First-principles data

1. Ba3Co(CN)3 in P63/m: r2SCAN Wigner coherence term as a fraction of the total lattice thermal conductivity at 300 K (r2SCAN, Boltzmann transport) 6 %, lattice thermal conductivity anisotropy κ<sub>max</sub>/κ<sub>min</sub> at 300 K (r2SCAN) 2.0, lattice thermal conductivity along the least conductive direction at 300 K (r2SCAN) 2.12 W/mK, mean phonon Γ/ω (r2SCAN, 300 K) 2.9 %, maximum directional lattice thermal conductivity at 300 K from the Boltzmann transport equation with r2SCAN 4.19 W/mK, mean free path above which phonons carry half of the heat at 300 K (Boltzmann transport, r²SCAN) 45.3 nm
2. CaNb<sub>2</sub>O<sub>3</sub>(PO<sub>4</sub>)<sub>2</sub> in C2/c, monoclinic: Boltzmann equation in r²SCAN Wigner coherence term as a fraction of the total lattice thermal conductivity at 300 K (r2SCAN, Boltzmann transport) 24 %, orientation-averaged phonon thermal conductivity at 300 K from r²SCAN Boltzmann transport calculations 2.90 W/mK, lattice thermal conductivity anisotropy κ<sub>max</sub>/κ<sub>min</sub> at 300 K (r2SCAN) 1.7, lattice thermal conductivity along the least conductive direction at 300 K (r2SCAN) 2.10 W/mK, mean phonon Γ/ω (r2SCAN, 300 K) 2.6 %
3. Na2Be2AsP in Pmmn: Boltzmann equation in r²SCAN Wigner coherence term as a fraction of the total lattice thermal conductivity at 300 K (r2SCAN, Boltzmann transport) 1 %, orientation-averaged phonon thermal conductivity at 300 K from r²SCAN Boltzmann transport calculations 8.87 W/mK, lattice thermal conductivity anisotropy κ<sub>max</sub>/κ<sub>min</sub> at 300 K (r2SCAN) 5.2, lattice thermal conductivity along the least conductive direction at 300 K (r2SCAN) 2.76 W/mK, mean phonon Γ/ω (r2SCAN, 300 K) 1.0 %
4. LiCoSe2 in P-3m1: r2SCAN Wigner coherence term as a fraction of the total lattice thermal conductivity at 300 K (r2SCAN, Boltzmann transport) 1 %, κ<sub>ph</sub> anisotropy ratio (max/min, 300 K, r2SCAN-BTE) 5.95, Γ<sub>4ph</sub>/Γ<sub>total</sub> of heat-carrying phonons at 300 K (r2SCAN, BTE) 10 %
5. perovskite SrCeO<sub>3</sub>: r2SCAN Wigner coherence term as a fraction of the total lattice thermal conductivity at 300 K (r2SCAN, Boltzmann transport) 21 %, κ<sub>ph</sub> anisotropy ratio (max/min, 300 K, r2SCAN-BTE) 1.07, Γ<sub>4ph</sub>/Γ<sub>total</sub> of heat-carrying phonons at 300 K (r2SCAN, BTE) 19 %
6. LiAlB<sub>2</sub>O<sub>5</sub> in C2/c, monoclinic: Boltzmann equation in r²SCAN Wigner coherence term as a fraction of the total lattice thermal conductivity at 300 K (r2SCAN, Boltzmann transport) 24 %, lattice thermal conductivity anisotropy κ<sub>max</sub>/κ<sub>min</sub> at 300 K (r2SCAN) 1.4, mean phonon Γ/ω (r2SCAN, 300 K) 3.6 %
7. NaZn<sub>2</sub>ScS<sub>4</sub> in P3m1, trigonal: r2SCAN Wigner coherence term as a fraction of the total lattice thermal conductivity at 300 K (r2SCAN, Boltzmann transport) 4 %, lattice thermal conductivity anisotropy κ<sub>max</sub>/κ<sub>min</sub> at 300 K (r2SCAN) 3.4, lattice thermal conductivity along the least conductive direction at 300 K (r2SCAN) 2.17 W/mK, mean phonon Γ/ω (r2SCAN, 300 K) 1.6 %, maximum directional lattice thermal conductivity at 300 K from the Boltzmann transport equation with r2SCAN 7.49 W/mK, mean free path above which phonons carry half of the heat at 300 K (Boltzmann transport, r²SCAN) 27.6 nm